First-principles data

Task: estimate the r2SCAN meta-GGA result for Tm3InS6 in Pnnm, orthorhombic.
Answer: distance to the next valence band 0.00 eV